Computed values

r²SCAN predicts that Au2Ti (space group I4/mmm, No. 139) (+1.2% biaxial strain in the (100) plane) has a softest optical mode frequency at q = 0 (negative if unstable) of 112.3 cm^-1.
r²SCAN predicts that GaCoMn (space group I4mm, No. 107) has a softest optical mode frequency at q = 0 (negative if unstable) of 198.6 cm^-1.
PET-OMAD-S (machine-learned potential) gives Hf3TaCN3 (space group Pmm2) a softest optical mode frequency at q = 0 (negative if unstable) of 107.5 cm^-1.
PET-MAD-S 1.6 (machine-learned potential) gives Tl2H2I3Br (space group Fmm2, No. 42) (+0.5% biaxial strain in the (001) plane) a softest optical mode frequency at q = 0 (negative if unstable) of 18.14 cm^-1.